We ran r2SCAN+rVV10 on the Ta(110)/Y2O3(110) interface (remark: this method failed a lab check: a work of adhesion's change between two substrates) and found that its W_sep is 1.80 J m-2, its work of adhesion (capped at twice the metal surface energy) is 1.80 J m-2 and its angle of contact is 112 degrees. When TaC(100) with a LaMg(100) overlayer is calculated with r2SCAN+rVV10, the W_sep is 1.94 J m-2, the closest atomic contact across the interface is 2.60 Å and the V_CPD is -1.07 eV. When CuGaSe2(110) with an AlAs(110) overlayer is calculated with r2SCAN+rVV10, the W_sep is 1.52 J m-2, the closest atomic contact across the interface is 2.34 Å and the interface dipole barrier is -0.0445 eV. We ran r2SCAN+rVV10 on Ta2O5(110) with a Bi2MoO6(120) overlayer, lattice match 2 and found that its W_sep is 1.17 J m-2 and its closest atomic contact across the interface is 1.98 Å. We ran r2SCAN+rVV10 on Y3TaO7(010) with a SnO(001) overlayer and found that its W_sep is 0.555 J m-2, its closest atomic contact across the interface is 3.00 Å and its interface dipole barrier is -0.0165 eV. When cubic ZnS(110) with a LiCoO2(10-14) overlayer is calculated with r2SCAN+rVV10, the W_sep is 0.57 J m-2, the closest atomic contact across the interface is 2.01 Å and the interface dipole barrier is -0.60 eV. When P4/mbm Mo3B2(201) on F-43m TiNiSn(110) is calculated with r2SCAN+rVV10 (remark: this method failed a lab check: work of separation), the W_sep is 3.99 J m-2. When IrSi(010) with a Ta(110) overlayer is calculated with r2SCAN+rVV10, the W_sep is 5.06 J m-2, the closest atomic contact across the interface is 2.52 Å and the V_CPD is -0.0544 eV. When Nb2O5(100) with a FeP2(001) overlayer is calculated with r2SCAN+rVV10, the W_sep is 1.68 J m-2, the closest atomic contact across the interface is 1.72 Å and the interface dipole barrier is -0.43 eV. We ran r2SCAN+rVV10 on Fm-3m MgO(100) on Pm-3m SrTiO3(100) and found that its W_sep is 1.06 J m-2, its closest atomic contact across the interface is 2.06 Å and its interface dipole barrier is -1.02 eV. We ran r2SCAN+rVV10 on GaP(110) with a Bi2Al4O9(010) overlayer and found that its W_sep is 0.500 J m-2, its closest atomic contact across the interface is 1.91 Å and its interface dipole barrier is -1.32 eV. When the CuPd(110)/CoSi2(110) interface is calculated with r2SCAN+rVV10 (remark: this method failed its lab check), the W_sep is 3.94 J m-2, the work of adhesion (capped at twice the metal surface energy) is 3.90 J m-2 and the angle of contact is 0 degrees.